First-principles data

SnCaB₁₂ (Fm-3m) by r2SCAN meta-GGA => energy above the ground-state hull 104 meV per atom, atomisation energy per atom 5.82 eV per atom, calculated density 3.31 g/cm3, energy of formation including the spin-orbit interaction -0.132 eV per atom